Formula	Symmetry	Method	Remark	Result
La3BaAs3S	P2/m, no. 10	DFT (r2SCAN)	-	unit cell volume 2446 Å³; number of atoms in the cell 80
Pt3Yb	Pm-3m, no. 221	DFT (r2SCAN)	doubtful	cell volume V 67.45 Å³; number of atoms in the cell 4; volume per atom 16.86 Å³
rock-salt ScSb	-	BLYP	-	volume of the unit cell (Z = 4) 215.5 Å³
W4Re	R-3m	rev-vdW-DF2	-	volume of the conventional unit cell (hexagonal axes) 235.6 Å³; number of formula units Z 3
CsBa2Au5	Cmcm	DFT (r2SCAN)	-	unit cell volume 977.3 Å³; number of atoms in the cell 32
Cd5Tl2Se8	I-4m2, no. 119	r²SCAN+rVV10	-	unit cell volume (Z = 2) 868.2 Å³
Zn2Cd2STe3	R3m, no. 160	DFT-PBEsol	-	unit-cell volume (hexagonal axes) 687.7 Å³; number of formula units Z 3; volume per atom 28.66 Å³
MoO3	P-1, no. 2	DFT (r2SCAN)	-	unit cell volume 427.5 Å³; number of formula units Z 8; volume per atom 13.36 Å³
GdVO4	I41/amd	PBE+U	-	unit cell volume 343.2 Å³; number of formula units Z 4
Al2LuLaO6	R3, no. 146	CHGNet 0.3.0 (machine-learned potential)	-	volume of the conventional unit cell (hexagonal axes, Z = 3) 322.9 Å³
TlF	Pbcm, no. 57	hybrid DFT (HSE06)	-	cell volume (8 atoms) 202.2 Å³
double perovskite ScCa2SbO6	-	DFT (r2SCAN)	-	unit cell volume (20 atoms) 243.4 Å³